DFT results

Formula	Space group	Functional	Remark	Result
orthorhombic Ag1 Cu1 Se1	P2_12_12_1	r²SCAN+rVV10	-	net moment 0.00 μB/formula unit
rhombohedral Ca7 Mn1 O12 Rh2	R32	r2SCAN	another spin order may be lower	net magnetic moment 2.99 μB per formula unit
orthorhombic In1 Pt5	Cmmm	r2SCAN	-	total magnetic moment per formula unit 0.00 μB
GaHfTaN4	P41	r2SCAN	-	magnetic moment 0.00 μB per formula unit
Cr2MoFe6Si3	Immm	PBEsol	another spin order may be lower	net magnetic moment 5.73 μB/formula unit
tetragonal C1 Cr2 Ge2 Sc2	I4/mmm	r2SCAN	-	magnetic moment 0.00 μB per formula unit
cubic Co1 Ge1 Mn1 Ni1	F-43m	PBEsol	-	magnetic moment 4.57 μB/formula unit
monoclinic Ca1 O12 Ru3	Cc	r2SCAN	-	total spin moment 2.00 μB per formula unit
tetragonal Fe4 Hf3 V1	P4/mmm	r2SCAN	-	total spin moment 2.23 μB per formula unit
tetragonal Co1 Pt2 Rh1	P4mm	r2SCAN	-	magnetic moment 3.87 μB/formula unit
TcSb2	I4/mcm	r2SCAN	-	magnetic moment 0.00 μB/formula unit
monoclinic O8 Pb1 Sn1 W2	P2_1	r²SCAN+rVV10	-	net moment 0.00 μB/formula unit
cubic Cl6 Cu1 Rb2 Rh1	Fm-3m	HSEsol	-	total spin moment 0.00 μB/formula unit
monoclinic Br3 Cs4 Ni1 O2	P2_1/m	r²SCAN+U	the magnetic order is undecided	total magnetic moment per formula unit 1.0 μB
monoclinic Ag1 F5 Pu1	C2/c	r²SCAN+U	-	net moment 4.00 μB per formula unit
Ba3CaCr4O12	P1	r2SCAN	another spin order may be lower	magnetic moment 8.0 μB/formula unit
tetragonal Ge1 Ti3	I-4	r2SCAN	-	net magnetic moment 0.00 μB/formula unit
LaLu(BO3)2	P-1	r2SCAN	-	magnetic moment per formula unit 0.00 μB
tetragonal Ca1 Hf1 Ir1 O6 Sr1	I-4	PBEsol	another spin order may be lower	magnetic moment 0.88 μB per formula unit
tetragonal Fe4 Pt1	I4/m	MS2	-	net magnetic moment 11.22 μB per formula unit
monoclinic Cu1 La2 Nb1 O6	P2_1/c	r2SCAN	-	total spin moment 0.00 μB/formula unit
triclinic Ge1 S3 Se1	P1	r²SCAN+rVV10	-	magnetic moment 0.00 μB per formula unit
hexagonal Pd1 Sb2 Zr6	P-62m	PBE	-	magnetic moment per formula unit 0.00 μB
trigonal Ir1 O6 Ru1 Sr1	P312	r2SCAN	-	net magnetic moment 0.00 μB per formula unit